Sn2Si3 (#12) was studied in GFN1-xTB (tight binding), where its unit cell volume equals 505.6 Å³ and its number of formula units Z equals 4. Within MACE-MPA-0 (machine-learned potential), Sr4SeS3 (Pm-3m) is found to have a unit cell volume (8 atoms) of 229.9 Å³. Within r²SCAN, Au9Ga2Bi (#191) is found to have a unit cell volume of 222.2 Å³ and a number of atoms in the cell of 12. Ca2Rh3In (#166) was studied in GGA-PBEsol, where its unit cell volume (hexagonal axes) equals 336.9 Å³ and its number of formula units Z equals 3. Cu5TeS4 (Pc) was studied in r²SCAN+rVV10, where its unit cell volume equals 724.4 Å³ and its number of formula units Z equals 4. TiRu5Si4 (#123) was studied in r²SCAN, where its unit cell volume equals 127.6 Å³, its number of atoms in the cell equals 10 and its volume per atom equals 12.76 Å³. fluorite-type niobium dihydride (#225) was studied in PET-OMat-S (machine-learned potential), where its unit cell volume equals 96.00 Å³, its number of atoms in the cell equals 12 and its volume per atom equals 8.000 Å³. Ag7Cr4O16 (#166) was studied in r²SCAN, where its unit cell volume (hexagonal axes, 81 atoms) equals 1065 Å³ and its volume per atom equals 13.15 Å³. Within GGA-PBEsol, Ca2Sn2SiP (#99) is found to have a unit cell volume of 153.5 Å³ and a number of formula units Z of 1. Cu3Au-type Pt3In was studied in PET-OMat-S (machine-learned potential), where its unit cell volume equals 66.31 Å³ and its number of atoms in the cell equals 4. Within GGA-PBEsol, CaGe2S3 (#164) is found to have a unit cell volume (6 atoms) of 122.6 Å³. Ga4Sb3As (#215) was studied in LDA, where its unit cell volume (8 atoms) equals 210.9 Å³. Ti3CoS6 (#148) was studied in GGA-PBEsol, where its unit cell volume (hexagonal axes, Z = 3) equals 467.4 Å³. Within MACE-MPA-0 (machine-learned potential), Y3Rh2Ag (#123) is found to have a unit cell volume of 130.6 Å³, a number of atoms in the cell of 6 and a volume per atom of 21.77 Å³. WIr2Co (#123) was studied in GGA-PBEsol, where its unit cell volume equals 53.76 Å³, its number of atoms in the cell equals 4 and its volume per atom equals 13.44 Å³. Within PBE+U, Mn3NiP4O16 (#6) is found to have a unit cell volume of 282.2 Å³ and a number of atoms in the cell of 24.